Computed values

With r2SCAN, we obtain for monoclinic HfTa4Fe [C2/m] a mean distance d_avg of the 8 nearest atoms from the Hf site of 2.913 Å.